First-principles data

We ran r2SCAN on Cu2Ag3Au8 in P2/m and found that its Fermi-level density of states is 0.25 per eV per atom.